r²SCAN predicts that the Sc$_3$SiS$_2$ (103) surface in Immm, orthorhombic (outermost layer Sc$_3$SiS$_2$, subsurface Sc$_3$SiS$_2$) has a directionally averaged tensile surface stress of 1.6 N/m.

r²SCAN gives Mg$_4$PdAg intermetallic in P4/mmm, tetragonal a spectral extent of optical hyperbolicity of 0.00 eV and an average interband dielectric loss factor ε″ over the 800–2500 nm band of 29.

r2SCAN+rVV10 gives a ScSe(100)/TiN(100) junction an interfacial work of separation of 0.791 J/m², a minimum distance across the interface d$_{min}$ of 2.23 Å and an interfacial contact potential of 0.443 eV.

r²SCAN gives Ba$_4$In$_2$N (barium indium nitride) in I4$_1$/amd, tetragonal a d(log moment)/d(log volume) of 0.23 and a hydrostatic bulk modulus of 27.9 GPa.